{"formula": "La4BiSe3", "sg": "Pmmm", "xc": "r²SCAN+rVV10", "ε2^inter(0.5 eV)": 25, "ε2^inter(0.75 eV)": 8.7, "ε2^inter(1 eV)": 3.9, "ε2^inter(1.25 eV)": 2.4, "ε2^inter(1.5 eV)": 2.7, "ε2^inter(2 eV)": 3.8}
{"formula": "monoclinic La6GeP2Te3", "sg": "C2/m", "xc": "r²SCAN+rVV10", "C11 [GPa]": 147, "C12 [GPa]": 21.7, "C13 [GPa]": 28.2, "C22 [GPa]": 113, "C23 [GPa]": 61.9, "C33 [GPa]": 106}
{"formula": "NbCr4Al", "sg": "F-43m", "xc": "DFT-r2SCAN", "NN Cr–Cr separation [angstrom]": 2.39, "shortest Cr–Al bond length [angstrom]": 2.82, "shortest Nb–Cr bond length [angstrom]": 2.82}
{"formula": "orthorhombic Ca3Ag4Bi4 intermetallic", "sg": "Immm", "xc": "r²SCAN+rVV10", "unscreened Drude plasma energy [eV]": 2.85, "lowest principal unscreened plasma frequency [eV]": 1.80, "first (lowest) plasmon energy [eV]": 11.05, "total solar absorptance of an opaque surface [%]": 53, "luminous transmittance of a 10 nm thick film [%]": 22, "spectral width of the indefinite-permittivity range [eV]": 0.04}
{"formula": "Zr2PdSi2", "sg": "Immm", "xc": "DFT-r2SCAN", "E_form [eV/atom]": -1.0}
{"formula": "trigonal lead bismuth telluride PbBi4Te7", "sg": "P-3m1", "case": "mobile holes (h⁺)", "xc": "r²SCAN with spin–orbit coupling", "remark": "The undoped crystal's own electrons and holes change the coefficient by 10 μV/K or more up to 10¹⁹ per cm³ at 300 K, up to 10²⁰ at 600 K and up to 10²⁰ at 900 K, and the second set's often at heavier doping and lower temperature too. Those values hang on the gap, and on giving electrons and holes the same relaxation time. r2SCAN usually makes a gap too narrow. HSE06 gives these bands a gap of 0.07 eV", "thermopower at 900 K for a doping level of 1e+20 cm⁻³ [μV K⁻¹]": 129}
{"formula": "rhombohedral SrCa2Ni9 intermetallic", "sg": "R-3m", "xc": "r²SCAN with spin–orbit coupling", "spin magnetization μ₀M [T]": 0.20}
{"formula": "cubic Zn3NiMgLi3P4", "sg": "P-43m", "case": "u: 5.0, double counting: fixed, kelvin: 600", "xc": "PBEsol+DMFT at 600 K with U = 5 eV and a fixed double counting, paramagnetic", "DMFT spectral gap in the paramagnetic state [eV]": 0.0, "effective mass enhancement from dynamical mean-field theory": 1.90, "γ_DMFT per f.u. [mJ/(mol K²)]": 26.6, "largest PM-state long-lived site magnetic moment along one axis calculated with DMFT [μ_B]": 0.50, "maximum instantaneous local moment along a single axis (DMFT) [μ_B]": 1.00}